Calculated properties

bcc Fe (space group Im-3m); GGA-PBEsol; unit cell volume: 21.69 Å³; number of atoms in the cell: 2